First-principles data

Formula & Space group & Functional & Result \\
\hline
InGaTe$_3$ & P6$_3$/mmc, no. 194 & MACE-MPA-0 (machine-learned potential) & conventional cell volume 327.2 Å³; number of formula units Z 2 \\
CsLiSe & P$\bar{6}$m2, no. 187 & r2SCAN meta-GGA & cell volume V (Z = 1) 92.91 Å³ \\
ZrTiP2O & C2/m & SevenNet-0 (machine-learned potential) & conventional cell volume (Z = 4) 338.1 Å³ \\
GeSeS & Pmmn, no. 59 & r2SCAN meta-GGA & conventional cell volume (Z = 2) 150.1 Å³; volume per atom 25.02 Å³ \\
rutile WO$_2$ & - & r2SCAN meta-GGA & conventional cell volume (6 atoms) 66.53 Å³ \\
FeCo$_2$Ni$_2$ & I4/mmm, no. 139 & DFT (PBE) & cell volume V 110.7 Å³; number of atoms in the cell 10 \\
BaPbCr2O5 & Pca21 & r2SCAN+U & cell volume V 1092 Å³; number of formula units Z 8 \\
Al5N4P & I-4m2 & DFT (PBEsol) & conventional cell volume 240.5 Å³; number of atoms in the cell 20 \\
Na2WO4 & Fd-3m & revTPSS & unit cell volume 770.6 Å³; number of atoms in the cell 56 \\
ZrW3TiC5 & R3m & SevenNet-0 (machine-learned potential) & cell volume (hexagonal axes, 30 atoms) 328.9 Å³; volume per atom 10.96 Å³ \\
WReS$_4$ & P$\bar{6}$m2, no. 187 & rev-vdW-DF2 & unit cell volume 106.9 Å³; number of formula units Z 1; volume per atom 17.82 Å³ \\
H-type La$_2$Si$_2$O$_7$ & - & HSE06 hybrid DFT & unit cell volume 594.9 Å³; number of atoms in the cell 44 \\
MnPdGe & P-62m & r2SCAN meta-GGA & volume of the unit cell 138.5 Å³; number of atoms in the cell 9; volume per atom 15.39 Å³ \\
Ca$_3$AlNSb$_2$ & Immm, no. 71 & r2SCAN meta-GGA & cell volume V (14 atoms) 323.7 Å³; volume per atom 23.12 Å³ \\
HfV$_3$P$_2$ & I4mm, no. 107 & PET-OMat-S (machine-learned potential) & conventional cell volume 168.4 Å³; number of atoms in the cell 12 \\
LaAgMgCd$_4$ & P4/mmm, no. 123 & HSE12s & conventional cell volume 180.3 Å³; number of formula units Z 1 \\
GaAl6Sb7 & R3m & PBEsol+D3(BJ) & unit cell volume (hexagonal axes, 42 atoms) 1191 Å³; volume per atom 28.36 Å³ \\
AlCo$_2$Ag & P4/mmm, no. 123 & DFT-LDA & cell volume V 48.62 Å³; number of atoms in the cell 4 \\
CsCu$_4$Se$_3$ & P4/mmm, no. 123 & PET-OMAD-S (machine-learned potential) & unit-cell volume 161.4 Å³; number of atoms in the cell 8 \\
Mn3Fe4Co8Ga & Pm-3m & r2SCAN meta-GGA & volume of the conventional unit cell 183.7 Å³; number of atoms in the cell 16 \\
YCO$_3$F & P$\bar{6}$2m, no. 189 & r2SCAN meta-GGA & volume of the unit cell (18 atoms) 194.6 Å³ \\
ScZrNi$_2$Sn$_2$ & R3m, no. 160 & r2SCAN meta-GGA & volume of the unit cell (hexagonal axes, 18 atoms) 345.1 Å³; volume per atom 19.17 Å³ \\
LiNbRhTl & F$\bar{4}$3m, no. 216 & HSE06 hybrid DFT & conventional cell volume (Z = 4) 253.1 Å³; volume per atom 15.82 Å³ \\
Ag$_2$FeSnS$_4$ & Fmm2, no. 42 & r2SCAN meta-GGA & unit cell volume (Z = 4) 730.8 Å³; volume per atom 22.84 Å³ \\